Computed values

Within r2SCAN+rVV10, UNaO3Cl (P21/m) is found to have a CB effective mass mn* within the layers of 6.6 m_e, an electron density-of-states effective mass of 25 m_e, a Nc at room temperature of 3.1e+21 per cm³, a splitting between the lowest and second-lowest conduction bands of 0.00 eV, a hole effective mass mp* of 5.0 m_e and an in-plane hole mass of 3.3 m_e.

Within r2SCAN+rVV10, C14H9Cu2N5S2 (P21) is found to have a CB effective mass mn* within the layers of 3.0 m_e, an electron density-of-states effective mass of 4.6 m_e, a Nc at room temperature of 2.5e+20 per cm³, a splitting between the lowest and second-lowest conduction bands of 0.01 eV, a hole effective mass mp* of 2.4 m_e and an in-plane hole mass of 1.7 m_e.

C14H22Cd2N6O12 (P-1) was studied in r2SCAN+rVV10, where its CB effective mass mn* within the layers equals 23 m_e, its electron density-of-states effective mass equals 13 m_e, its Nc at room temperature equals 1.1e+21 per cm³, its splitting between the lowest and second-lowest conduction bands equals 0.02 eV, its hole effective mass mp* equals 21 m_e and its in-plane hole mass equals 21 m_e.

PaNdSe4 (C2/m) was studied in r2SCAN+rVV10, where its CB effective mass mn* within the layers equals 3.1 m_e, its electron density-of-states effective mass equals 9.3 m_e, its Nc at room temperature equals 7.1e+20 per cm³, its splitting between the lowest and second-lowest conduction bands equals 0.01 eV, its hole effective mass mp* equals 0.60 m_e and its in-plane hole mass equals 0.52 m_e.